Computed values

| Crystal | Space group | Functional | Result |
|---|---|---|---|
| Cr4NiMgO8 | F-43m | rigid-ion Morse (force field) | conventional cell volume (56 atoms) 589.4 Å³ |
| Zn3MgGe4As8 | P1 | PET-OMat-S (machine-learned potential) | conventional cell volume (16 atoms) 385.1 Å³ |